First-principles data

Task: estimate the PBEsol+DMFT result for cubic CoCrTa2 in Fm-3m, cubic (on the lattice of Ta2CrRu).
Answer: Sommerfeld coefficient 24.508 mJ/(mol K²)